W6PtPd (P4/mmm) was studied in PBEsol, where its unit cell volume equals 123.1 Å³ and its number of formula units Z equals 1.